Simulation summary

Crystal  Symmetry  Functional  Result
CuGd2RbTe4  Cmcm  r²SCAN+rVV10  Néel transition temperature 10 K; mean-field ordering temperature 15 K; Weiss temperature θW -18 K; magnon energy bandwidth 1.2 meV; largest spin-wave velocity 0.60 km/s; slowest magnon speed 0.32 km/s
ZnNi2WO6  R3  r²SCAN+U  Néel transition temperature 36 K; mean-field ordering temperature 63 K; Weiss temperature θW -67 K; magnon energy bandwidth 18 meV; largest spin-wave velocity 4.5 km/s; slowest magnon speed 2.4 km/s
Ba2MnO4  Pnma  r²SCAN+U  Néel transition temperature 6.9 K; mean-field ordering temperature 20 K; Weiss temperature θW -19 K; magnon energy bandwidth 4.4 meV; largest spin-wave velocity 1.9 km/s; slowest magnon speed 0.28 km/s
CGaMn2  R-3m  r2SCAN  Néel transition temperature 1200 K; mean-field ordering temperature 1620 K; Weiss temperature θW 1280 K; magnon energy bandwidth 501 meV; largest spin-wave velocity 33 km/s
Li11Co2O8  Pmm2  r²SCAN+U  Néel transition temperature 8.9 K; mean-field ordering temperature 14 K; Weiss temperature θW -0.69 K; magnon energy bandwidth 1.9 meV; largest spin-wave velocity 1.3 km/s
CaF6Mn  C2/m  r²SCAN+U  Néel transition temperature 0.58 K; mean-field ordering temperature 1.0 K; Weiss temperature θW -1.8 K; magnon energy bandwidth 0.24 meV; largest spin-wave velocity 0.14 km/s; slowest magnon speed 0.05 km/s
MnVF4  P21/c  r²SCAN+U  Néel transition temperature 31 K; mean-field ordering temperature 45 K; Weiss temperature θW -38 K; magnon energy bandwidth 6.0 meV; largest spin-wave velocity 1.3 km/s; slowest magnon speed 1.0 km/s
Ba3Sn2VO9  C2/m  r²SCAN+U  Néel transition temperature 0.78 K; mean-field ordering temperature 5.1 K; Weiss temperature θW -4.6 K
O6RuSr4  R-3c  r2SCAN  Néel transition temperature 17 K; mean-field ordering temperature 25 K; Weiss temperature θW -31 K; magnon energy bandwidth 6.6 meV; largest spin-wave velocity 4.1 km/s; slowest magnon speed 1.6 km/s
Ga4LiO8V  C2/m  r²SCAN+U  Néel transition temperature 9.0 K; mean-field ordering temperature 12 K; Weiss temperature θW -11 K; magnon energy bandwidth 3.2 meV; largest spin-wave velocity 1.9 km/s; slowest magnon speed 1.2 km/s
V2Si2O7  P-1  r²SCAN+U  Néel transition temperature 21 K; mean-field ordering temperature 52 K; Weiss temperature θW 13 K; magnon energy bandwidth 22 meV; largest spin-wave velocity 3.4 km/s; slowest magnon speed 0.67 km/s
La2Mn4O11Ra2  Cmmm  r²SCAN+U  Néel transition temperature 169 K; mean-field ordering temperature 297 K; Weiss temperature θW 226 K; magnon energy bandwidth 72 meV; largest spin-wave velocity 5.3 km/s; slowest magnon speed 2.0 km/s